Calculated properties

We ran r²SCAN on hexagonal CaCu₂Ga (space group P6₃/mmc, No. 194) and found that its ρ × λ (worst axis) is 31.8 ×10⁻¹⁶ Ω m². When tetragonal K₂AgSnBr₆ (space group I4/m, No. 87) is calculated with r2SCAN+rVV10, the ρ × λ (worst axis) is 69.5 ×10⁻¹⁶ Ω m². We ran r²SCAN on trigonal CoNi₂Ga₆ (space group P3̄m1, No. 164) and found that its ρ × λ (worst axis) is 10.5 ×10⁻¹⁶ Ω m². We ran r²SCAN on tetragonal BaZn₄Ge₃ (space group P4/mmm, No. 123) and found that its ρ × λ (worst axis) is 31.2 ×10⁻¹⁶ Ω m². When trigonal Rh₃CuGa₂ (space group P3̄m1, No. 164) is calculated with r²SCAN, the ρ × λ (worst axis) is 13.0 ×10⁻¹⁶ Ω m². We ran r²SCAN on orthorhombic YZrCu₆ (space group Pmm2, No. 25) and found that its ρ × λ (worst axis) is 18.9 ×10⁻¹⁶ Ω m². When HfTaNb6 (space group Amm2) is calculated with r²SCAN, the ρ × λ (worst axis) is 7.67 ×10⁻¹⁶ Ω m². When Nb3RhN (space group Cmcm) is calculated with r²SCAN, the ρ × λ (worst axis) is 14.9 ×10⁻¹⁶ Ω m². We ran r²SCAN on tetragonal BaNi₂P₄ (space group I4/mmm, No. 139) and found that its ρ × λ (worst axis) is 21.1 ×10⁻¹⁶ Ω m². We ran r²SCAN on orthorhombic CrMnFe₁₄ (space group Cmmm, No. 65) and found that its ρ × λ (worst axis) is 13.7 ×10⁻¹⁶ Ω m² and its spin polarization of the current is 58 %. When MgPd2Zn2 (space group C2/m) is calculated with r²SCAN, the ρ × λ (worst axis) is 17.3 ×10⁻¹⁶ Ω m². When tetragonal Y₄ZrAs₅ (space group I4/m, No. 87) is calculated with r²SCAN, the ρ × λ (worst axis) is 33.3 ×10⁻¹⁶ Ω m².